NaMoSbO5 (P21/c) | r2SCAN shifted to the HSE06 gap | onset of direct absorption at 1 per μm: 4.50 eV | computed onset above band gap: 0.13 eV | onset of direct absorption at 10 per μm: 4.51 eV | direct absorption at 589 nm: 0.00 per μm | efficiency of an ideal solar cell 0.5 μm thick by direct absorption: 0.0 %